Calculated properties

With r2SCAN + SOC, we obtain for K$_{2}$MnO$_{8}$RaV$_{2}$ (P$\bar{3}$m1) a spin magnetization of 0.27 T.
Calculations on MnNiPd2 (P4/mmm) with r2SCAN + SOC yield a spin magnetization of 1.13 T.
With r2SCAN + SOC, we obtain for Hf2NbFe (P4/mmm) a spin magnetization of 0.08 T.
Calculations on Fe$_{3}$GaRh$_{12}$ (P4/mmm) with r2SCAN + SOC yield a spin magnetization of 0.20 T.